[r²SCAN+rVV10] Ti4SiN3(10-10) surface (P63/mmc, hexagonal): work function = 3.28 eV
[r²SCAN] Sr2Pd3AlSn4 (P-4m2, tetragonal): formation energy = -0.67 eV per atom
[r²SCAN] CaLaRh4Ge4 (P4/mmm, tetragonal): resistivity times mean free path along worst axis = 21.7 ×10⁻¹⁶ Ω m²
[HSE06] 2H-WS2 (P63/mmc, hexagonal), Al at an interstitial site (Al_i) (remark: further charges may be stable): transition level above valence band (+3/+2) = 0.06 eV, transition level below conduction band (+3/+2) = 1.53 eV, transition level above valence band (+2/+1) = 0.40 eV, transition level below conduction band (+2/+1) = 1.19 eV, transition level above valence band (+1/0) = 1.51 eV, transition level below conduction band (+1/0) = 0.08 eV
[r²SCAN+rVV10] Ba2O (R-3m, rhombohedral): shear modulus = 8 GPa, Young's modulus = 22 GPa
[HSE06] Ni4Zn3Ga (Pmma), neutral Ga vacancy, 32-atom cell: density of states within about 0.4 eV of the Fermi level = 0.313 states/eV per atom
[r²SCAN with spin–orbit coupling] Rb2BeF4 (Pnma), electrons: Seebeck coefficient at 300 K (doping 1e+18 per cm³) = -406 μV/K, Seebeck coefficient at 300 K (doping 1e+19 per cm³) = -215 μV/K, Seebeck coefficient at 300 K (doping 1e+20 per cm³) = -69 μV/K
[r²SCAN] amorphous Zr64Hf16Al12Si8 oxynitride with 11% N (remark: a learned potential made the glass): static dielectric constant = 21.1
[r²SCAN+rVV10] ScInS2(0001) surface (R-3m, rhombohedral) (remark: may be polar): surface energy = 0.67 J/m²
[r²SCAN] AgInS2 (Pna21, orthorhombic): electrons per atom (filled shells, Ag 4d) = 9.8, band centre from the valence band top (filled shells, Ag 4d) = -2.77 eV, electrons per atom (filled shells, In 5s) = 0.9, band centre from the valence band top (filled shells, In 5s) = -6.65 eV, electrons per atom (filled shells, In 5p) = 1.5, electrons per atom (filled shells, S 3p) = 4.8
[rev-vdW-DF2] MgLa2SiO6 (R-3, rhombohedral): theoretical smallest direct gap = 4.147 eV
[r²SCAN+rVV10] CuPO3 (Pbcm, orthorhombic): nearest neighbours (P–O) = 1.48 Å, nearest neighbours (Cu–O) = 1.83 Å
[r²SCAN] ZnTiN2 (Pna21): mean phonon frequency (Zn) = 169 cm-1, mean phonon frequency (Ti) = 334 cm-1, mean phonon frequency (N) = 527 cm-1
[HSE06 with spin–orbit coupling] In0.5625Al0.25Ga0.1875As/InP1−xSbx (x = 0.125) (substrate: InP(001)): electron barrier from the first layer into the second = -0.023 eV, hole barrier from the first layer into the second = -0.034 eV, theoretical first layer's gap = 0.981 eV, theoretical second layer's gap = 0.925 eV
[r²SCAN] Hf3RhZn2 (P4/mmm) (remark: metallic, and in good metals electrons carry most of the heat): bulk over shear modulus = 2.99, longitudinal sound speed = 4.12 km/s, transverse sound speed = 1.98 km/s, mean sound speed = 2.23 km/s, Debye temperature = 256 K, minimum lattice thermal conductivity = 0.67 W/(m K)
[r²SCAN+rVV10 shifted to the HSE06 gap] CsTl2LaBr6 (R3, rhombohedral): onset of direct absorption at 1 per μm = 4.93 eV, theoretical onset above band gap = 0.33 eV, onset of direct absorption at 10 per μm = 5.38 eV, direct absorption at 589 nm = 0.00 per μm, efficiency of an ideal solar cell 0.5 μm thick by direct absorption = 0.0 %